Computed values

crystal	space group	case	theory	remark	result
TaPt	Pm3̄m, No. 221	-	EAM (force field)	doubtful: the cell is unstable against strain in DFT	isotropic aggregate VP 3.804 km s⁻¹; transverse elastic wave velocity in the polycrystal 1.620 km s⁻¹; Debye temperature ΘD from the average sound velocity 209.7 K
Ta₇Fe₃B₈	P6/mmm, No. 191	-	r²SCAN	-	unscreened plasma energy of the conduction electrons 2.53 eV; lowest principal unscreened plasma frequency 2.35 eV; energy of the lowest plasmon mode 22.52 eV; solar energy absorption of an opaque layer 44 %; luminous transmittance of a 10 nm thick film 23 %; hyperbolic bandwidth 0.00 eV
MgCdS₂	I4₁/amd, No. 141	-	HSE06	-	computed minimum vertical gap between the valence and conduction bands 2.57 eV; computed band gap with SOC 1.83 eV
RbHgInI₂	C2/m, No. 12	-	r2SCAN+rVV10	-	In quadrupolar coupling constant CQ (absolute value) 80.2 MHz; highest-frequency In NQR line 12.3 MHz
amorphous 15.9Ta₂O₅-13.4SiO₂-6.1Nb₂O₅-64.6TeO₂ (mol%)	-	-	r2SCAN with HSE06's shift	a learned potential made the glass	computed optical band gap Eg from the Tauc plot 3.803 eV; refractive index (633 nm) 2.097
BaThBr6	Pmma	La on Ba's site	r2SCAN+rVV10 with HSE06 band edges	further charges may be stable; Its formation energy is below zero at every Fermi level, so either the crystal takes up this defect in bulk, or a competing phase that would limit it isn't listed	full width at half maximum of the emission band at 300 K for hole capture at charge 0 0.41 eV
sodalite-type Mg₄P₆N₁₂S	-	hole-type charge carriers	r2SCAN with spin–orbit coupling	The holes are so heavy that they may hop rather than move in bands, which the calculation assumes	thermopower S with 1e+18 carriers/cm³ at 300 K 811 μV K⁻¹; thermopower S with 1e+19 carriers/cm³ at 300 K 613 μV K⁻¹; thermopower S with 1e+20 carriers/cm³ at 300 K 414 μV K⁻¹; thermopower S with 1e+21 carriers/cm³ at 300 K 216 μV K⁻¹
Sc₂Si₂N₄Se	P4/n, No. 85	-	r2SCAN+rVV10	-	magnetization M 0.00 μB per atom
SrAg₇F₁₂	Cm, No. 8	-	r²SCAN	-	magnetization M 0.00 μB per atom
12H-Na₂Ba₆Cr₂Ru₂O₁₇	-	-	r²SCAN	-	average Bader volume of Na 7.3 Å^3; average Bader volume of Ba 23.5 Å^3; average Bader volume of Cr 7.5 Å^3; average Bader volume of Ru 9.6 Å^3; average Bader volume of O 14.6 Å^3
Ag2GeBr4	Fdd2	-	r2SCAN+rVV10 shifted to the HSE06 gap	-	refractive index na at 589 nm 2.44; refractive index along the b axis at 589 nm 2.40; refractive index at 589 nm for light polarized along c 2.37
RhPd₆Pt₁₂	R3̄, No. 148	-	r²SCAN	-	Js 0.31 T; spin polarization ratio at the Fermi level -18 %
Nb₂WO₈	Cm, No. 8	-	PBEsol	without LO-TO splitting	ω_max(Γ) 968 cm⁻¹
Ca₂Co₃O₈	P1̄, No. 2	-	r2SCAN+U	-	stiffness matrix element C11 272 GPa; stiffness matrix element C12 108 GPa; stiffness matrix element C13 98.2 GPa; stiffness matrix element C22 257 GPa; stiffness matrix element C23 85.7 GPa; stiffness matrix element C33 231 GPa
Tb₅Si₃B	P6₃/mcm, No. 193	-	r²SCAN	-	5d-projected electron count per Tb site in the occupied bands 2.1; mean energy of the filled terbium 5d states measured from the Fermi level -2.05 eV; 3p-projected electron count per Si site in the occupied bands 3.1; mean energy of the filled silicon 3p states measured from the Fermi level -1.80 eV; 2p-projected electron count per B site in the occupied bands 2.2; mean energy of the filled boron 2p states measured from the Fermi level -1.24 eV
Sc₄GeTe₄	C2/m, No. 12	Vac_{Sc}⁰, Sc-rich chemical potentials, position 4i, (x, y, z) = (0.41, 0, 0.09)	r2SCAN+rVV10	-	unrelaxed formation energy E_f 4.86 eV
KSr₂NbO₅	Immm, No. 71	-	r²SCAN	-	a-axis electron effective mass 0.85 m0; electron effective mass along [001] 2.2 m0; electron effective mass along b 5.8 m0
Al5As3S3	Pmm2	at 300 K	r²SCAN	-	a-axis phonon thermal conductivity κph 34 W m-1 K-1; lattice thermal conductivity κl in the b direction 13 W m-1 K-1; κL along c 19 W m-1 K-1
ZnP₃O₉	Cc, No. 9	-	r²SCAN	-	Fermi-level density of states 0.27 per eV per atom
CaYGa2	P4/mmm	-	r²SCAN	-	interband contribution to ε2 at 3 eV 10; interband contribution to ε2 at 5 eV 4.0
Fm-3m Ir(100) on Fm-3m ScAs(100)	-	-	r2SCAN+rVV10	-	work of separation (WoS) 3.94 J/m^2; smallest cross-interface atomic separation 2.58 angstrom; contact potential across the interface 1.39 eV
β-molybdenum digermanide	I4/mmm, No. 139	shear strain of +1.5% between the [001] and [100] directions	HSE06	-	lowest zone-center optical phonon frequency (negative if imaginary) 187.9 cm⁻¹
Cs₃NaIrO₆	R3̄c, No. 167	-	r²SCAN	-	cell volume per atom 19.6 Å^3/atom
TaNb₂Te₂Se₄	P3m1, No. 156	-	r2SCAN+rVV10	-	computed electronic band gap 0.00 eV
SrZn2O3	Immm	temperature: 300	Boltzmann equation in PET-MAD, on a structure that the potential relaxed and DFT didn't	-	direction-averaged lattice thermal conductivity at 300 K from the phonon BTE with a machine-learning interatomic potential 4.53 W m-1 K-1; lattice contribution to the thermal conductivity at 300 K, maximum over all directions (Boltzmann transport, machine-learnt potential) 4.96 W m-1 K-1; smallest principal value of the MLIP-based BTE lattice thermal conductivity tensor at 300 K 3.94 W m-1 K-1; lattice thermal conductivity anisotropy ratio κ_max/κ_min at 300 K (BTE, machine-learned potential) 1.26; MLIP-BTE average κ_lat at 300 K with no isotope scattering 4.56 W m-1 K-1; avg. phonon linewidth/frequency (300 K, BTE, ML potential) 4.87 %
AgInGeSe₄	I4̄, No. 82	hole-type charge carriers	r2SCAN with spin–orbit coupling	-	thermopower S with 1e+18 carriers/cm³ at 600 K 735 μV K⁻¹; thermopower S with 1e+19 carriers/cm³ at 600 K 538 μV K⁻¹; thermopower S with 1e+20 carriers/cm³ at 600 K 349 μV K⁻¹; thermopower S with 1e+21 carriers/cm³ at 600 K 179 μV K⁻¹
Ti₅Si₃/Si(110) stack, with segregated As	-	-	r²SCAN	-	interface energy per unit area 0.49 J/m^2
LaCo₄Si	Cmmm, No. 65	-	r²SCAN	-	magnetization M 0.00 μB per atom
paramelaconite (Cu₄O₃)	-	-	HSEsol	-	E_form -0.64 eV/atom
4H-carborundum	P6₃mc, No. 186	O_{C}, growth environment in which the defect forms most readily, lattice site 2b (1/3, 2/3, 0.44)	r2SCAN with HSE06 band edges	further charges may be stable	defect formation energy ΔHD,q (q = +2, EF = EV) -0.58 eV; defect formation energy ΔHD,q (q = +1, EF = EV) 1.58 eV; defect formation energy ΔHD,q (q = 0, EF = EV) 4.23 eV
beta-cesium sulphate	-	Ca_{Cs}, Wyckoff 4c, x = 0.33, y = 0.25, z = 0.91, in the chemical potential limit that most favors the defect	r2SCAN with HSE06 band edges	further charges may be stable	formation energy for EF in the middle of the band gap 1.14 eV
ZrRhAs	F4̄3m, No. 216	(110) face	r²SCAN	-	surface ionisation energy 3.90 eV